Calculated properties

Sn6PdSr2 (space group P-3m1) by r2SCAN meta-GGA -> absolute value of eQV_zz/h at the palladium nucleus 41.9 MHz, highest NQR transition frequency for Pd 12.6 MHz, EFG tensor eigenvalue V_zz for Sn -9.18 ×10²¹ V/m², Sn-site field-gradient asymmetry parameter 0.83
ZnNiCaGe2 (space group I-4m2) by r2SCAN meta-GGA -> absolute value of eQV_zz/h at the nickel nucleus 5.19 MHz, highest NQR transition frequency for Ni 2.59 MHz, EFG tensor eigenvalue V_zz for Zn -0.40 ×10²¹ V/m², Zn-site field-gradient asymmetry parameter 0.00, absolute value of eQV_zz/h at the zinc nucleus 1.19 MHz, highest NQR transition frequency for Zn 0.356 MHz
InRuKH6 (space group P312) by r2SCAN meta-GGA -> absolute value of eQV_zz/h at the ruthenium nucleus 4.34 MHz, highest NQR transition frequency for Ru 1.30 MHz, EFG tensor eigenvalue V_zz for In 28.6 ×10²¹ V/m², In-site field-gradient asymmetry parameter 0.00, absolute value of eQV_zz/h at the indium nucleus 534 MHz, highest NQR transition frequency for In 89.0 MHz
MnLiFrS2 (space group I-4m2) by r2SCAN+rVV10 -> absolute value of eQV_zz/h at the sulfur nucleus 5.81 MHz, highest NQR transition frequency for S 3.05 MHz
Sr2SbCl (space group I41/amd) by r2SCAN+rVV10 -> absolute value of eQV_zz/h at the antimony nucleus 29.0 MHz, highest NQR transition frequency for Sb 8.69 MHz, EFG tensor eigenvalue V_zz for Cl 0.35 ×10²¹ V/m², Cl-site field-gradient asymmetry parameter 0.00, absolute value of eQV_zz/h at the chlorine nucleus 0.689 MHz, highest NQR transition frequency for Cl 0.344 MHz
Co4GeN (space group C2/c) by r2SCAN meta-GGA -> absolute value of eQV_zz/h at the nitrogen nucleus 0.567 MHz, highest NQR transition frequency for N 0.510 MHz
K7O2I2Cl (space group I4/mmm) by r2SCAN+rVV10 -> absolute value of eQV_zz/h at the iodine nucleus 8.89 MHz, highest NQR transition frequency for I 2.67 MHz, EFG tensor eigenvalue V_zz for Cl -0.79 ×10²¹ V/m², Cl-site field-gradient asymmetry parameter 0.00, absolute value of eQV_zz/h at the chlorine nucleus 1.57 MHz, highest NQR transition frequency for Cl 0.785 MHz
CeLiOTe (space group P4/nmm) by r2SCAN meta-GGA -> absolute value of eQV_zz/h at the oxygen nucleus 0.191 MHz, highest NQR transition frequency for O 0.053 MHz, EFG tensor eigenvalue V_zz for Te 2.60 ×10²¹ V/m², Te-site field-gradient asymmetry parameter 0.54